First-principles data

formula	symmetry	case	theory	remark	result
Heusler LiNi2Sn	-	-	DFT (r2SCAN)	-	σ_abs/V for a small spherical nanoparticle in water at λ = 400–700 nm 25 μm²/μm³; σ_abs/V for a small spherical nanoparticle in water at λ = 700–1350 nm 7.8 μm²/μm³
Cu2 Hg1 S4 Si1	No. 31	(010) slab	DFT (r2SCAN)	-	surface IP 5.29 eV
B1 K1 Li2 P2	No. 139	-	PET-OMat-S (machine-learned potential)	-	incompressibility 29 GPa
Co1 Fe5	No. 38	+0.8% [100] uniaxial strain	DFT (r2SCAN)	-	average DOS within approximately ±0.2 eV of the Fermi level 0.978 states/eV per atom; degree of spin polarisation around E_F -75.01 %; largest on-site spin moment 2.609 μB
amorphous ZrO2	-	substitutional Ti impurity at the Zr site (Ti_Zr), average over sites	hybrid DFT (HSE06)	this method failed its lab check; a learned potential made the glass	defect U_eff, charge state -1 1.23 eV
Cu5 Zr1	No. 191	-	DFT (r2SCAN)	-	reflectance at 450 nm 53 %; reflectance at 550 nm 59 %; reflectance at 633 nm 63 %; reflectance at 650 nm 63 %
AuCu3-type ThIn3	-	(100) slab, 2 In termination above ThIn	DFT (r2SCAN)	-	WF 4.12 eV
Ti2Ni2Pt2ZnAl	P-4m2	-	DFT (r2SCAN)	metallic, and in good metals electrons carry most of the heat	K/G 5.30; P-wave velocity V_P 4.79 km s⁻¹; transverse sound velocity 1.86 km s⁻¹; average speed of sound 2.11 km s⁻¹; Debye temperature 262 K; amorphous limit of the lattice thermal conductivity 0.82 W/mK
Cr1 Ga1 Mg1 O4	No. 91	-	r2SCAN+U	-	4s-projected electron count per Ga site in the occupied bands 0.5; occupied Ga 4s band center relative to the valence band maximum -6.37 eV; 4p-projected electron count per Ga site in the occupied bands 0.8; occupied Ga 4p band center relative to the valence band maximum -4.36 eV; 3d-projected electron count per Cr site in the occupied bands 4.1; occupied Cr 3d band center relative to the valence band maximum -1.99 eV
Ca1 Ge1 S2	No. 227	-	DD-PBE0	-	calculated lowest direct bandgap 2.657 eV; median energy of optical transitions 5.052 eV
Ba1 F6 Mo1 Tl1	No. 163	-	r2SCAN+U	-	local magnetic moment on Mo 1.74 μB
MnPd5Bi	P4/mmm	spins 120° spiral	optB86b-vdW	-	largest on-site spin moment 3.909 μB